Computed values

At the r2SCAN+rVV10 level, Pbam Pb3O4(110) on Fd-3m Si(111) shows a closest atomic contact across the interface of 1.62 angstrom.
According to HSE06+BSE, C$_{6}$H$_{8}$B$_{2}$O$_{4}$ [P-1] has a binding energy E$_{b}$ of the lowest-energy direct exciton of 1.619 eV, an energy of the lowest optically active exciton of 2.831 eV and a n(589 nm) with excitonic effects of 1.872.
At the PBEsol level, CaAg$_{5}$Cd [I-4m2] shows a V/N of 19 Å³/atom.
According to TASK, Rb2HgGeSe4 [I-42m] has a m$_{e}$* of 0.55 m0.
According to PET-MAD-S 1.6+D3(BJ) (machine-learned potential), BiSb5SeTe8 [Cm] has a V/N of 33 Å³/atom.
At the r2SCAN with HSE06 band edges level, $\mathrm{V_{Si}}$ in ZrSi$_{2}$O$_{6}$ [C2/c] (in the growth limit that most favours this defect) (remark: further charges may be stable) shows a charge-state -2 formation energy (E$_{F}$ at the VB maximum) of 12.41 eV, a charge-state -3 formation energy (E$_{F}$ at the VB maximum) of 17.03 eV and a charge-state -4 formation energy (E$_{F}$ at the VB maximum) of 21.50 eV.
According to HSE06 with spin–orbit coupling, hole-type charge carriers in ordered Mg$_{0.5}$Cd$_{0.5}$Te [Pmc2$_{1}$] has a (PF/τ)_max (300 K) of 6.2 ×10¹⁰ W/(m K² s), a (PF/τ)_max (600 K) of 17 ×10¹⁰ W/(m K² s) and a (PF/τ)_max (900 K) of 29 ×10¹⁰ W/(m K² s).
According to r2SCAN, Cu$_{5}$Ag$_{3}$ [P4/mmm] has a L* of 88, a CIELAB a* of 3, a CIELAB b* of 7 and a C* value in CIELAB color space of 7.